compound & space group & system & theory & result \\
\hline
KFeP & P4/nmm, no. 129 & - & r2SCAN+rVV10 & energy above hull (E$_{hull}$) 0.0 meV/atom; cohesive energy (E$_{coh}$) 3.57 eV per atom; total density of states (TDOS) at E$_F$ 0.56 per eV per atom; unrenormalised electronic heat capacity coefficient 3.93 mJ/(mol K²); density 2.66 g/cm3 \\
AgB$_2$O$_4$ & I$\bar{4}$2d, no. 122 & - & DFT (r2SCAN) & heat capacity at constant volume (50 K) 11.2 J/(mol K); heat capacity at constant volume (100 K) 30.8 J/(mol K); heat capacity at constant volume (200 K) 66.5 J/(mol K); heat capacity at constant volume (298 K) 95.9 J/(mol K); heat capacity at constant volume (600 K) 144.2 J/(mol K); heat capacity at constant volume (1000 K) 161.7 J/(mol K) \\
Mg$_3$RhSn$_2$ & Immm, no. 71 & - & DFT (r2SCAN) & energy above hull (E$_{hull}$) 70 meV/atom; cohesive energy (E$_{coh}$) 3.17 eV per atom; total density of states (TDOS) at E$_F$ 0.38 per eV per atom; unrenormalised electronic heat capacity coefficient 5.34 mJ/(mol K²); density 5.54 g/cm3; ΔE$_f$ with SOC -0.319 eV per atom \\
Ti$_{11}$Co$_4$Ga$_9$ & Cmmm, no. 65 & - & DFT (r2SCAN) & energy above hull (E$_{hull}$) 14 meV/atom; cohesive energy (E$_{coh}$) 4.50 eV per atom; total density of states (TDOS) at E$_F$ 0.45 per eV per atom; unrenormalised electronic heat capacity coefficient 25.2 mJ/(mol K²); density 6.54 g/cm3 \\
ScRu$_3$Au & P2$_1$/c, no. 14 & - & PET-MAD, harmonic, on a structure that the potential relaxed and DFT didn't & MLIP ratio of the top to the bottom of the first phonon gap (1 if gapless) 1; vibrational zero-point energy calculated with a machine learning force field 30.7 meV/atom; vibrational contribution to the entropy at T = 298 K (ML potential) 168.0 J/(mol K) \\
LiGe$_2$N$_3$ & Cmc2$_1$, no. 36 & - & DFT (r2SCAN) & heat capacity at constant volume (50 K) 7.2 J/(mol K); heat capacity at constant volume (100 K) 30.6 J/(mol K); heat capacity at constant volume (200 K) 73.2 J/(mol K); heat capacity at constant volume (298 K) 100.2 J/(mol K); heat capacity at constant volume (600 K) 133.2 J/(mol K); heat capacity at constant volume (1000 K) 143.4 J/(mol K) \\
orthorhombic perovskite YCoO$_3$ & - & - & r2SCAN, harmonic, at constant volume & harmonic heat capacity C$_V$ at 298 K (r2SCAN) 93.5 J/(mol K) \\
Ni$_4$Mg$_3$In$_5$ & P$\bar{4}$3m, no. 215 & - & PBEsol+DMFT & coefficient of the T-linear term in the electronic heat capacity 22.03 mJ/(mol K²) \\
Ta$_{10}$Ga$_6$B & P$\bar{3}$1m, no. 162 & - & DFT (r2SCAN) & energy above hull (E$_{hull}$) 8 meV/atom; cohesive energy (E$_{coh}$) 6.46 eV per atom; total density of states (TDOS) at E$_F$ 0.51 per eV per atom; unrenormalised electronic heat capacity coefficient 20.4 mJ/(mol K²); density 13.71 g/cm3; ΔE$_f$ with SOC -0.425 eV per atom \\
Ag$_3$Sn alloyed with Ni at 1 of 18 Ag positions and Zn at 1 of 6 Sn positions & - & - & DFT (r2SCAN) & volumetric change from elements to compound -4.97 %; energy of formation ΔE$_f$ 0.00723 eV/atom; E$_{hull}$ (compound itself excluded from the hull) 0.044 eV/atom \\
Ti$_2$MoAu & Fm$\bar{3}$m, no. 225 & - & PBEsol+DMFT & coefficient of the T-linear term in the electronic heat capacity 11.084 mJ/(mol K²) \\
CaMg$_6$VO$_8$ & P4/mmm, no. 123 & - & r2SCAN+U & 50 K vibrational entropy 3 J/(mol K); 100 K vibrational entropy 32 J/(mol K); 200 K vibrational entropy 141 J/(mol K); 298 K vibrational entropy 250 J/(mol K); 600 K vibrational entropy 491 J/(mol K); 1000 K vibrational entropy 685 J/(mol K) \\
LaYMg$_2$Ag$_4$ & R$\bar{3}$m, no. 166 & - & DFT (r2SCAN) & energy above hull (E$_{hull}$) 16 meV/atom; cohesive energy (E$_{coh}$) 3.14 eV per atom; total density of states (TDOS) at E$_F$ 0.75 per eV per atom; unrenormalised electronic heat capacity coefficient 14.24 mJ/(mol K²); density 6.51 g/cm3 \\
Y$_2$InSn & P4/mmm, no. 123 & - & DFT (r2SCAN) & energy above hull (E$_{hull}$) 124 meV/atom; cohesive energy (E$_{coh}$) 4.13 eV per atom; total density of states (TDOS) at E$_F$ 0.65 per eV per atom; unrenormalised electronic heat capacity coefficient 6.12 mJ/(mol K²); density 6.46 g/cm3; ΔE$_f$ with SOC -0.660 eV per atom \\
AuBiAs2 & C2/m & - & DFT (r2SCAN) & energy above hull (E$_{hull}$) 33 meV/atom; cohesive energy (E$_{coh}$) 2.87 eV per atom; total density of states (TDOS) at E$_F$ 0.30 per eV per atom; unrenormalised electronic heat capacity coefficient 2.84 mJ/(mol K²); density 9.57 g/cm3; ΔE$_f$ with SOC -0.002 eV per atom \\
Ca3Pt2Al2 & Pbcm & - & DFT (r2SCAN) & energy above hull (E$_{hull}$) 1 meV/atom; cohesive energy (E$_{coh}$) 4.44 eV per atom; total density of states (TDOS) at E$_F$ 0.42 per eV per atom; unrenormalised electronic heat capacity coefficient 6.93 mJ/(mol K²); density 5.83 g/cm3; ΔE$_f$ with SOC -0.880 eV per atom \\
NpCd$_{11}$ & Pm$\bar{3}$m, no. 221 & - & DFT (r2SCAN) & energy above hull (E$_{hull}$) 0.0 meV/atom; cohesive energy (E$_{coh}$) 1.45 eV per atom; total density of states (TDOS) at E$_F$ 0.28 per eV per atom; unrenormalised electronic heat capacity coefficient 7.9 mJ/(mol K²); density 9.05 g/cm3 \\
FeH$_2$P$_2$O$_7$ & C2/c, no. 15 & - & r2SCAN+U & 50 K vibrational entropy 11 J/(mol K); 100 K vibrational entropy 43 J/(mol K); 200 K vibrational entropy 112 J/(mol K); 298 K vibrational entropy 170 J/(mol K); 600 K vibrational entropy 312 J/(mol K); 1000 K vibrational entropy 440 J/(mol K) \\
Rh$_2$Co & - & (0001) slab, approx. thickness: 13 Å, orientation: {111} (parent cubic basis), substitution: Ag for outermost Rh & PBEsol+DMFT & coefficient of the T-linear term in the electronic heat capacity 30.42 mJ/(mol K²) \\
Mg$_3$Ni$_2$AuIn$_3$ & P$\bar{6}$2m, no. 189 & - & DFT (r2SCAN) & energy above hull (E$_{hull}$) 103 meV/atom; cohesive energy (E$_{coh}$) 3.00 eV per atom; total density of states (TDOS) at E$_F$ 0.26 per eV per atom; unrenormalised electronic heat capacity coefficient 5.49 mJ/(mol K²); density 7.64 g/cm3; ΔE$_f$ with SOC -0.223 eV per atom \\
IrIn$_6$Sb$_2$ & P$\bar{6}$2m, no. 189 & - & r2SCAN+rVV10 & energy above hull (E$_{hull}$) 116 meV/atom; cohesive energy (E$_{coh}$) 3.33 eV per atom; total density of states (TDOS) at E$_F$ 0.34 per eV per atom; unrenormalised electronic heat capacity coefficient 7.20 mJ/(mol K²); density 8.49 g/cm3; ΔE$_f$ with SOC -0.098 eV per atom \\
Ti$_5$MnRh$_6$ & P2/m, no. 10 & - & DFT (r2SCAN) & energy above hull (E$_{hull}$) 16 meV/atom; cohesive energy (E$_{coh}$) 5.72 eV per atom; total density of states (TDOS) at E$_F$ 0.75 per eV per atom; unrenormalised electronic heat capacity coefficient 21.1 mJ/(mol K²); density 8.63 g/cm3 \\
TiNbVMo & F$\bar{4}$3m, no. 216 & - & DFT (r2SCAN) & energy above hull (E$_{hull}$) 27 meV/atom; cohesive energy (E$_{coh}$) 5.42 eV per atom; total density of states (TDOS) at E$_F$ 0.84 per eV per atom; unrenormalised electronic heat capacity coefficient 7.88 mJ/(mol K²); density 7.36 g/cm3 \\
Sr$_3$AuSi$_2$ & Pnma, no. 62 & - & DFT (r2SCAN) & energy above hull (E$_{hull}$) 98 meV/atom; cohesive energy (E$_{coh}$) 3.57 eV per atom; total density of states (TDOS) at E$_F$ 0.51 per eV per atom; unrenormalised electronic heat capacity coefficient 7.20 mJ/(mol K²); density 4.82 g/cm3; ΔE$_f$ with SOC -0.552 eV per atom \\
Sc$_4$BCl$_5$ & C2/m, no. 12 & - & DFT (r2SCAN) & energy above hull (E$_{hull}$) 0.0 meV/atom; cohesive energy (E$_{coh}$) 4.78 eV per atom; total density of states (TDOS) at E$_F$ 0.39 per eV per atom; unrenormalised electronic heat capacity coefficient 9.1 mJ/(mol K²); density 2.97 g/cm3 \\
HfIrCoIn & F$\bar{4}$3m, no. 216 & - & PBEsol+DMFT & coefficient of the T-linear term in the electronic heat capacity 22.660 mJ/(mol K²) \\
BaSrAg$_2$In$_2$ & P$\bar{3}$m1, no. 164 & - & DFT (r2SCAN) & energy above hull (E$_{hull}$) 79 meV/atom; cohesive energy (E$_{coh}$) 2.79 eV per atom; total density of states (TDOS) at E$_F$ 0.66 per eV per atom; unrenormalised electronic heat capacity coefficient 9.36 mJ/(mol K²); density 6.06 g/cm3 \\
Ti3Ag4 & I4/mmm & - & PBEsol+DMFT & coefficient of the T-linear term in the electronic heat capacity 21.336 mJ/(mol K²) \\
MnRh4In3 & P4/mmm & - & DFT (r2SCAN) & energy above hull (E$_{hull}$) 0.0 meV/atom; cohesive energy (E$_{coh}$) 4.56 eV per atom; total density of states (TDOS) at E$_F$ 0.19 per eV per atom; unrenormalised electronic heat capacity coefficient 3.52 mJ/(mol K²); density 10.62 g/cm3 \\
ordered Zr$_{0.5}$Ti$_{0.5}$Co$_2$ & F$\bar{4}$3m, no. 216 & - & DFT (r2SCAN) & energy above hull (E$_{hull}$) 63 meV/atom; cohesive energy (E$_{coh}$) 5.10 eV per atom; total density of states (TDOS) at E$_F$ 0.62 per eV per atom; unrenormalised electronic heat capacity coefficient 4.38 mJ/(mol K²); density 7.83 g/cm3 \\
Cs$_3$Co$_2$Cl$_8$ & R$\bar{3}$m, no. 166 & - & r2SCAN+U+rVV10 & energy above hull (E$_{hull}$) 46 meV/atom; total density of states (TDOS) at E$_F$ 0.64 per eV per atom; unrenormalised electronic heat capacity coefficient 19.5 mJ/(mol K²); density 3.24 g/cm3 \\
Ca$_4$YSe$_5$ & I4/m, no. 87 & - & r2SCAN+rVV10 & energy above hull (E$_{hull}$) 16 meV/atom; cohesive energy (E$_{coh}$) 4.93 eV per atom; total density of states (TDOS) at E$_F$ 0.25 per eV per atom; unrenormalised electronic heat capacity coefficient 5.8 mJ/(mol K²); density 4.26 g/cm3 \\